DFT results

trigonal HfNbSnC in P-3m1, #164
functional: PBEsol+DMFT
max. long-lived d moment (PM state): 0.082 μ_B
instantaneous d-shell moment (maximum over sites): 1.699 μ_B
mass enhancement m*/m: 1.041

rhombohedral Mg3Pd2In2 in R-3m, #166
functional: r2SCAN
cell volume per atom: 19.2 Å^3/atom

nickel subsulfide (10-11) (R32) on a strontium titanate (100) (Pm-3m) substrate
functional: r2SCAN+rVV10
shortest interfacial contact distance: 2.06 angstrom
dipole potential step across the interface: 2.74 eV

cubic GaAl3N4 in P-43m, #215, Si on the Al site
functional: DD-RSH-CAM
(1+/0) defect level above the top of the valence band: 5.39 eV
(1+/0) defect level below the bottom of the conduction band: 0.10 eV

tetragonal Ca6ZnAl in I4/mmm, #139
functional: r2SCAN
CIE 1976 lightness: 85
a* (CIELAB colour): -1
b* coordinate in CIELAB colour space: 21
CIELAB chroma C*: 21

monoclinic SrAg2SnSe2S2 in C2, #5
functional: HSE06 with spin–orbit coupling
intrinsic conductivity normalised by the relaxation time τ at 600 K: 0.00078 ×10¹⁸ per Ω m s
intrinsic conductivity normalised by the relaxation time τ at 900 K: 0.021 ×10¹⁸ per Ω m s

tetragonal Ca2IrN2 in I4/mmm, #139
functional: r2SCAN
antiferromagnetic ordering temperature: 45 K
T_ord (mean field): 60 K

R-3m NaInSe2(11-20) on Fm-3m ThO2(111), fit 3
functional: r2SCAN+rVV10 with HSE06 band edges
barrier height for holes going from the film to the substrate: 1.86 eV
barrier height for electrons going from the substrate to the film: -2.39 eV

BaCa(O2)2 in P-1
functional: r2SCAN
single-crystal elastic constant C24: 0.8 GPa
single-crystal elastic constant C25: -5.8 GPa
single-crystal elastic constant C26: 6.5 GPa
single-crystal elastic constant C34: -2.6 GPa
single-crystal elastic constant C35: 6.4 GPa
single-crystal elastic constant C36: 16.4 GPa

tetragonal Cd5S2Se3 in I4/mmm, #139, -3.6% uniaxial strain along [001]
functional: HSE06
calculated electronic band gap: 0.48 eV

monoclinic La4Bi2AsTe in P2/m, #10
functional: r2SCAN+rVV10
bulk modulus B0: 60 GPa

monoclinic Mg4PdBi in C2/c, #15
functional: r2SCAN
Pd 4d partial density of states at the Fermi level per eV per Pd atom: 0.082
Bi 6s partial density of states at the Fermi level per eV per Bi atom: 0.019
Bi 6p partial density of states at the Fermi level per eV per Bi atom: 0.30